Simulation summary

WAl5 [R32], -1% biaxial strain in the (10-10) plane
functional: r2SCAN
density of electronic states g(E) within roughly 0.2 eV on either side of the Fermi level: 0.245 states/eV per atom
E$_{strain}$: 2.936 meV atom⁻¹
average of the two in-plane principal stresses (tension taken as positive): -3.144 GPa

monoclinic Ge$_5$HfRh$_{10}$ [Pm]
functional: PET-OMAD-S (machine-learned potential)
bulk modulus: 197 GPa

wurtz-stannite Cu$_2$MgSe$_4$Si, aluminum substitutional on magnesium
functional: HSE06
luminescence band width at 300 K for capture of a hole by the defect with charge 0: 0.31 eV

rubidium lithium vanadium sulfide Rb2LiVS4 [Fddd, orthorhombic], T/K = 300
functional: r2SCAN+rVV10
frequency ω at which the normalized cumulative κ$_L$ of 100 nm grains reaches 50%: 54 1/cm
frequency ω at which the normalized cumulative κ$_L$ of 100 nm grains reaches 90%: 447 1/cm